Simulation summary

PBEsol gives Cs3RbPb4I12 (Pm) a mean bond length at the Cs site for 9-fold coordination of 3.928 Å and a mean bond length at the Rb site for 9-fold coordination of 3.854 Å.